(001)-oriented monoclinic NbTaO5 surface (Cc) by r2SCAN+rVV10 => specific surface energy 1.32 J m-2